Computed values

- intermetallic HfPtAu2 (space group Pmmn): r2SCAN average atomic basin volume of hafnium from Bader analysis 12.2 Å³, average atomic basin volume of platinum from Bader analysis 19.7 Å³, average atomic basin volume of gold from Bader analysis 18.8 Å³
- Sr2Sb2Se5 (space group Ima2): r2SCAN+rVV10 average atomic basin volume of strontium from Bader analysis 21.0 Å³, average atomic basin volume of antimony from Bader analysis 26.0 Å³, average atomic basin volume of selenium from Bader analysis 37.1 Å³